DFT results

We ran r2SCAN+D3(BJ) on Sn$_2$Ti$_2$S$_7$Se (space group No. 156) (remark: doubtful: the gap is so narrow that the bands may be inverted) and found that its hole mass (harmonic mean over directions) is 0.480 m_e.

We ran HSE06 on a native S interstitial in Zn$_4$Se$_3$S (space group No. 215) and found that its transition level above valence band (+1/0) is 0.64 eV and its transition level below conduction band (+1/0) is 1.94 eV.

We ran HSE06+D3 on CdMg$_4$Te$_5$ (space group No. 194) and found that its calculated band gap is 1.06 eV.

We ran r²SCAN on Ca$_4$OF$_6$ (space group No. 137) and found that its depth of the self-trapped hole's level is 2.91 eV and its hole self-trapping energy is 1.387 eV.

We ran HSE06 on Bi$_2$CaAg$_4$ (space group No. 12) and found that its calculated band gap is 0.00 eV.

We ran r²SCAN on Zr$_6$Hf$_2$B$_5$AsN$_4$ (space group No. 194) and found that its calculated band gap is 0.00 eV.

When Zn$_3$Hg$_2$SnTe$_6$ (space group No. 5) is calculated with GGA-PBEsol, the volume is 25.5 Å³/atom.

We ran r2SCAN with HSE06 band edges on Ga on Zr's site in monoclinic ZrO2 (space group P21/c) (in the growth that favours it most) (remark: further charges may be stable) and found that its formation energy with Fermi level in mid gap is 1.01 eV.